{"formula": "calcium squarate", "sg": "I4_1/amd, tetragonal", "xc": "DFT-r2SCAN", "elastic constant (C11) [GPa]": 124, "elastic constant (C12) [GPa]": 15.5, "elastic constant (C13) [GPa]": 39.1, "elastic constant (C33) [GPa]": 204, "elastic constant (C44) [GPa]": 7.3, "elastic constant (C66) [GPa]": 4.8}
{"formula": "Ta4NbMo3", "sg": "Pmmm", "xc": "DFT-r2SCAN", "elastic constant (C44) [GPa]": 82.0, "elastic constant (C55) [GPa]": 50.8, "elastic constant (C66) [GPa]": 38.8}
{"formula": "C4H6Cl4Cu4N4", "sg": "P2_1/c, monoclinic", "xc": "r²SCAN+rVV10", "elastic constant (C44) [GPa]": 17.7, "elastic constant (C55) [GPa]": 13.5, "elastic constant (C66) [GPa]": 12.5, "elastic constant (C15) [GPa]": 5.3, "elastic constant (C25) [GPa]": -0.4, "elastic constant (C35) [GPa]": 6.5}
{"formula": "AgSc3Zn8", "sg": "P3m1, trigonal", "xc": "DFT-r2SCAN", "elastic constant (C11) [GPa]": 160, "elastic constant (C12) [GPa]": 59.9, "elastic constant (C13) [GPa]": 58.1, "elastic constant (C33) [GPa]": 172, "elastic constant (C44) [GPa]": 50.2, "elastic constant (C14) [GPa]": 10.1}
{"formula": "PSc4SiTe2", "sg": "P2/m, monoclinic", "xc": "DFT-r2SCAN", "elastic constant (C44) [GPa]": 60.6, "elastic constant (C55) [GPa]": 60.3, "elastic constant (C66) [GPa]": 52.9, "elastic constant (C15) [GPa]": -15.0, "elastic constant (C25) [GPa]": 15.1, "elastic constant (C35) [GPa]": 0.0}
{"formula": "As2Ca2Pd", "sg": "C2/m, monoclinic", "xc": "DFT-r2SCAN", "elastic constant (C44) [GPa]": 29.7, "elastic constant (C55) [GPa]": 38.1, "elastic constant (C66) [GPa]": 27.7, "elastic constant (C15) [GPa]": -10.9, "elastic constant (C25) [GPa]": -6.3, "elastic constant (C35) [GPa]": -22.3}
{"formula": "NiMn(PO4)2", "sg": "R3", "xc": "r²SCAN+U", "elastic constant (C11) [GPa]": 230, "elastic constant (C12) [GPa]": 83.9, "elastic constant (C13) [GPa]": 86.2, "elastic constant (C33) [GPa]": 225, "elastic constant (C44) [GPa]": 68.8, "elastic constant (C14) [GPa]": -1.5}
{"formula": "Sc4Se5S", "sg": "C2/m", "xc": "DFT-r2SCAN", "elastic constant (C11) [GPa]": 115, "elastic constant (C12) [GPa]": 28.9, "elastic constant (C13) [GPa]": 30.8, "elastic constant (C22) [GPa]": 118, "elastic constant (C23) [GPa]": 24.9, "elastic constant (C33) [GPa]": 75.1}
{"formula": "K3NaV2O7", "sg": "C2/m", "xc": "DFT-r2SCAN", "elastic constant (C11) [GPa]": 81.8, "elastic constant (C12) [GPa]": 22.7, "elastic constant (C13) [GPa]": 31.2, "elastic constant (C22) [GPa]": 85.0, "elastic constant (C23) [GPa]": 16.6, "elastic constant (C33) [GPa]": 60.3}
{"formula": "MnO4Sr2", "sg": "P2_1/c, monoclinic", "xc": "r²SCAN+U", "elastic constant (C11) [GPa]": 118, "elastic constant (C12) [GPa]": 47.7, "elastic constant (C13) [GPa]": 59.6, "elastic constant (C22) [GPa]": 182, "elastic constant (C23) [GPa]": 60.3, "elastic constant (C33) [GPa]": 111}
{"formula": "Mn3Rh13", "sg": "Amm2, orthorhombic", "xc": "DFT-r2SCAN", "elastic constant (C44) [GPa]": 159, "elastic constant (C55) [GPa]": 164, "elastic constant (C66) [GPa]": 161}
{"formula": "Ag2Pt3Sr", "sg": "P6/mmm, hexagonal", "xc": "DFT-r2SCAN", "elastic constant (C11) [GPa]": 210, "elastic constant (C12) [GPa]": 90.8, "elastic constant (C13) [GPa]": 82.8, "elastic constant (C33) [GPa]": 255, "elastic constant (C44) [GPa]": 44.4}
{"formula": "Ag6TaVSe8", "sg": "P-4m2", "xc": "r²SCAN+rVV10 and r²SCAN", "elastic constant (C11) [GPa]": 34.7, "elastic constant (C12) [GPa]": 24.6, "elastic constant (C13) [GPa]": 12.5, "elastic constant (C33) [GPa]": 47.0, "elastic constant (C44) [GPa]": 5.0, "elastic constant (C66) [GPa]": 17.1}
{"formula": "In3Pd5", "sg": "Pbam, orthorhombic", "xc": "DFT-r2SCAN", "elastic constant (C11) [GPa]": 216, "elastic constant (C12) [GPa]": 86.5, "elastic constant (C13) [GPa]": 121, "elastic constant (C22) [GPa]": 221, "elastic constant (C23) [GPa]": 130, "elastic constant (C33) [GPa]": 183}
{"formula": "Ca4MgIn3", "sg": "R-3m", "xc": "DFT-r2SCAN", "elastic constant (C11) [GPa]": 77.1, "elastic constant (C12) [GPa]": 19.5, "elastic constant (C13) [GPa]": 8.9, "elastic constant (C33) [GPa]": 88.1, "elastic constant (C44) [GPa]": 19.2, "elastic constant (C14) [GPa]": -13.5}
{"formula": "Co7Sc4Si6", "sg": "Im-3m, cubic", "xc": "DFT-r2SCAN", "elastic constant (C11) [GPa]": 296, "elastic constant (C12) [GPa]": 91.0, "elastic constant (C44) [GPa]": 128}